At the r2SCAN with spin–orbit coupling level, holes in rhombohedral AlGeSe [R-3m] (remark: The undoped crystal's own electrons and holes change the coefficient by 10 μV/K or more up to 10¹⁸ per cm³ at 900 K, and the second set's often at heavier doping and lower temperature too. Those values hang on the gap, and on giving electrons and holes the same relaxation time. r2SCAN usually makes a gap too narrow. HSE06 gives these bands a gap of 1.27 eV) shows a Seebeck coefficient (1e+18 cm⁻³ doping, 300 K) of 400 μV K⁻¹, a Seebeck coefficient (1e+19 cm⁻³ doping, 300 K) of 206 μV K⁻¹, a Seebeck coefficient (1e+20 cm⁻³ doping, 300 K) of 65 μV K⁻¹ and a Seebeck coefficient (1e+21 cm⁻³ doping, 300 K) of 18 μV K⁻¹.

According to r²SCAN, tetragonal Zn2CdMgTe4 [I-42m] has a mean atomic volume of 31.4 Å³ per atom.

According to r²SCAN, KNa3Cu2P2 [Pm] has a me* of 0.29 m₀.

At the PET-OMat-S (machine-learned potential) level, monoclinic Ni5Co5Fe2 [C2/m] shows a mean atomic volume of 11.0 Å³ per atom.

At the SG4 level, a neutral Ca interstitial in Ca2Ir4ZnP3 [P-4m2] (30-atom cell, from the pure elements) (remark: doubtful: it includes the strain energy of another functional's geometry) shows an E_f of 3.37 eV.

According to r2SCAN+U, ZnNi2F6 [P42/mnm] has a mean Zn on-site force constant of 179 N/m, a mean Ni on-site force constant of 234 N/m and a mean F on-site force constant of 125 N/m.

According to r²SCAN, monoclinic Rh4La4O11 [Pm] has a bulk modulus of 171 GPa.

According to r²SCAN, hexagonal HgMg3 [P63/mmc] has a bare plasma frequency ωpl of 4.59 eV, an rms Fermi velocity ⟨v_F²⟩^(1/2) of 8.10 ×10⁵ m/s, a figure of merit ρ0λ of 20.3 ×10⁻¹⁶ Ω m², a lowest Drude plasma frequency of 3.92 eV, an ωp,max of 4.89 eV and a product of bulk resistivity and mean free path (ρ0λ) along the optimal axis of 17.9 ×10⁻¹⁶ Ω m².

According to HSE06, monoclinic C2H7BF4N4O [P21/c] has a calculated energy band gap of 6.61 eV.

According to PBEsol, CaMgAu2In2 [P-3m1] has a lowest optical-branch frequency at the BZ center (negative for an imaginary mode) of 43.75 cm^-1.

At the r²SCAN level, CeCoSb2 [P4/nmm] shows an elastic constant C11 of 120 GPa, an elastic constant C12 of 34.7 GPa, an elastic constant C13 of 17.1 GPa, an elastic constant C33 of 81.2 GPa, an elastic constant C44 of 41.6 GPa and an elastic constant C66 of 57.0 GPa.

At the r²SCAN level, tetragonal Ga5IrZr [P4/mmm] shows a bulk modulus of 124 GPa.